DFT (r2SCAN) run on MnFeCrSe4 [P4122] finished: electric field gradient V_zz at Mn = 0.24 ×10²¹ V/m², η_Q(Mn) = 0.62, absolute value of eQV_zz/h at the manganese nucleus = 1.88 MHz, highest Mn NQR frequency = 0.531 MHz, electric field gradient V_zz at Fe = 0.78 ×10²¹ V/m², η_Q(Fe) = 0.70
HSE06 with r2SCAN's spin-orbit shift run on bilayer with LaOCl on top of SbI3 finished: computed band gap E_g of SbI3 = 2.42 eV, computed band gap E_g of LaOCl = 5.90 eV
hybrid DFT (HSE06) run on SrCaCrNbO6 [Pc] finished: computed E_g^dir = 3.97 eV
r2SCAN+rVV10 with HSE06 band edges run on P63mc MoN(11-20) on Fm-3m Li2O(111) (remark: this method failed a lab check: a barrier's change between two metals on one substrate) finished: n-SBH = 2.76 eV, p-SBH = 3.90 eV
r2SCAN+rVV10 run on NiCoTe2 [Ibam] finished: elastic modulus c44 = 19.9 GPa, elastic modulus c55 = 34.2 GPa, elastic modulus c66 = 16.6 GPa
DFT (r2SCAN) run on Li2HgSiO4 [I-42m] finished: density ρ = 5.74 g/cm3, cohesive energy per atom = 4.59 eV per atom
r2SCAN, from the optical spectrum run on Mg2ZrN2 [P-3m1] finished: Drude plasma energy ħω_p = 4.03 eV
r2SCAN+rVV10 shifted to the HSE06 gap run on C12H14Br2N2Zn [C2/c] finished: n(0) = 1.77, high-frequency relative permittivity = 3.15, n(589 nm) = 1.81, long-wavelength Δn = 0.154, birefringence at 589 nm = 0.171, Abbe's number = 26
DFT (r2SCAN) run on tetragonal Lu2Ge2O7 finished: absolute value of eQV_zz/h at the germanium nucleus = 39.0 MHz, highest Ge NQR frequency = 6.39 MHz
DFT (r2SCAN) run on Sc4InN3 [P63/mmc], (10-11) facet, terminated by In over Sc, Sc, N, ScN, In, N, Sc, Sc, Sc (out of ScN), Sc, N, N, N and ScN finished: E_vac − E_F = 3.13 eV
r2SCAN + spin-orbit coupling run on HgCd2SeS2 [Cmc21] (remark: The undoped crystal's own electrons and holes change the coefficient by 10 μV/K or more up to 10¹⁸ per cm³ at 900 K, and the second set's often at heavier doping and lower temperature too. Those values hang on the gap, and on giving electrons and holes the same relaxation time. r2SCAN usually makes a gap too narrow. HSE06 gives these bands a gap of 1.34 eV) finished: intrinsic σ/τ along the a axis at 600 K = 0.0014 ×10¹⁸ per Ω m s, intrinsic σ/τ along the a axis at 900 K = 0.039 ×10¹⁸ per Ω m s, relaxation-time-normalized electrical conductivity of the undoped crystal parallel to the b axis at 600 K = 0.0014 ×10¹⁸ per Ω m s, relaxation-time-normalized electrical conductivity of the undoped crystal parallel to the b axis at 900 K = 0.038 ×10¹⁸ per Ω m s, undoped electrical conductivity over relaxation time along the c axis at 600 K = 0.0015 ×10¹⁸ per Ω m s, undoped electrical conductivity over relaxation time along the c axis at 900 K = 0.040 ×10¹⁸ per Ω m s
DFT (r2SCAN) run on Sc2SnC [R-3m] finished: reflectance at 450 nm = 44 %, reflectance at 550 nm = 53 %, reflectance at 633 nm = 56 %, reflectance at 650 nm = 56 %